Computed values

formula  symmetry  system  theory  remark  result
a-Y–Al–Hf–O (18 at.% Y, 11.9 at.% Al, 8.4 at.% Hf and 61.7 at.% O)  -  -  r2SCAN+rVV10  a learned potential made the glass; this method failed its lab check; its conductivities tend to be low  kAF (T = 300 K) 0.863 W/mK; α(300 K) 0.361 mm²/s
AuInO2  R-3m  -  PBEsol  -  density 9.731 g/cm³; average nearest-neighbor distance 2.072 Å; lattice parameter a 3.313 Å; unit-cell edge length c 18.51 Å; average distance from the Au site to its 2 nearest neighbors 2.036 Å
LaO12Sr3V3  Cm  -  r2SCAN  -  effective mass of electrons 5.20 mₑ
Al2Co4HfMn  P4/mmm  double counting: fixed, bands: r2scan, kelvin: 600  r2SCAN+DMFT at 600 K with a fixed double counting, paramagnetic, with an assumed rate for phonons  with mostly assumed scattering  ρ(T = 600 K) calculated within DMFT 179 μΩ·cm; S(600 K) from paramagnetic DMFT -23 μV/K
Br8CsFe2Pb  Cm  -  r2SCAN+U+rVV10  -  E(VB) − E(VB−1) in the spin channel of the valence-band maximum 0.38 eV
LaMn4P12  Im-3  -  r2SCAN  -  Mn–P nearest-neighbor distance 2.31 Å; La–P nearest-neighbor distance 3.06 Å
Al3C4Si2Zr3  P-3m1  cell parameters taken from Ti3Al3Si2C4  HSE06  -  theoretical Eg 0.00 eV
Sr2Cu2ZnO2S2  I4/mmm  -  r2SCAN  -  Zn–O nearest-neighbor distance 2.00 Å; Cu–S nearest-neighbor distance 2.41 Å; Sr–O nearest-neighbor distance 2.58 Å
Ag2Cu2Sn  I4mm  -  r2SCAN-L  -  near-Fermi-level density of states (DOS, window half-width ≈ 0.2 eV) 0.300 states/eV per atom
Ba2PdPt2  C2/c  -  r2SCAN  -  average Bader volume per Ba atom 25.2 Å^3; average Bader volume per Pd atom 24.4 Å^3; average Bader volume per Pt atom 25.8 Å^3
Cs6S4Ti  P63mc  -  r2SCAN+rVV10  -  in-plane (ab) hole effective mass 4.9 mₑ; c-axis hole effective mass 14 mₑ
C3SiTiV  P3m1  shear strain of +2.4% between the [11-20] and [1-100] directions  PET-OMAD-S (machine-learned potential)  -  elastic strain energy 1.942 meV per atom; shear component of the stress tensor 2.262 GPa
Ge2Mg2Ni  C2/m  -  r2SCAN  -  3d-projected electron count per Ni site in the occupied bands 9.0; centroid of the occupied Ni 3d PDOS (EF = 0) -2.27 eV; 4s-projected electron count per Ge site in the occupied bands 1.6; centroid of the occupied Ge 4s PDOS (EF = 0) -9.03 eV; 4p-projected electron count per Ge site in the occupied bands 3.6; centroid of the occupied Ge 4p PDOS (EF = 0) -3.45 eV
Ba4Fe2Mn2O21Sm4Zn4  P-4m2  -  r2SCANh  4f levels left out  theoretical Eg 1.65 eV
B12H12IRb3  R-3m  -  r2SCAN  -  formation energy per atom -0.51 eV atom⁻¹
S5SnTeV2  P3m1  -  r2SCAN  -  near-Fermi-level density of states (DOS, window half-width ≈ 0.2 eV) 0.123 states/eV per atom; spin polarisation in the vicinity of the Fermi level 84.71 %; max. atomic spin moment ms 1.260 μB
MoPd6Zn  P4/mmm  -  r2SCAN  -  B0 192 GPa
Nb3CN4  P42/n  -  r2SCAN  the magnetic order is undecided  net spin moment 0.11 μB per atom
Hg2Cd5Zn2Te3Se6  P1  temperature: 300, carriers: electrons, doping: 19  r2SCAN  -  AMSET n-type PF_best/PF_worst at room temperature and the optimal doping for the best axis 1.0; peak n-type ZT at room temperature with an assumed lattice thermal conductivity 0.13; electron deformation potential 4.9 eV; ε∞ (AMSET input) 7.9
1L MoSSe (Se side down) contacted by NbN (100)  -  -  r2SCAN+rVV10  -  unrelaxed W_sep 0.931 J m⁻²; interlayer distance 2.88 Å; contact work function 3.19 eV; change in E_vac after adding the 2D layer 1.54 eV
AlMoV14  P4/mmm  -  r2SCAN  metallic, and in good metals electrons carry most of the heat  K/μ 4.03; longitudinal wave velocity 5.49 km/s; shear-wave speed cs 2.37 km/s; average elastic wave velocity vm 2.68 km/s; ΘD 334 K; κph,min 1.0 W/mK
AlFeIrRu  F-43m  -  r2SCAN  -  Fe–Ir nearest-neighbor distance 2.59 Å; Fe–Ru nearest-neighbor distance 2.59 Å; Ru–Al nearest-neighbor distance 2.59 Å
zinc blende ZnSe  F-43m  Al-vacancy pair (Al(Zn)–Vac(Zn))  HSE06  -  binding energy of the complex (energy released on pairing) for EF at midgap 0.85 eV; binding energy of the complex (energy released on pairing) for EF at the CBM 0.85 eV; binding energy of the complex (energy released on pairing) for neutral pair from neutral constituents 2.37 eV
PbSc3Te6  C2/m  spin-orbit: if heavy  Ziman's formula (on r2SCAN's electron-phonon coupling, with PBEsol's spin-orbit correction)  -  d ln ρe-ph/dT at room temperature (r2SCAN, SOC-corrected where applicable) 0.352 % per K